Computed values

Task: estimate the GGA-PBEsol result for Mo3O7F2 (space group Amm2) (wavelength: 555, thickness: 200).
Answer: CIE a* 12, yellowness (b*) -9, chroma 15, α_sol (flat surface) 52 %, visible light transmittance of a film 200 nm thick 9 % and energy width of the hyperbolic regime 0.05 eV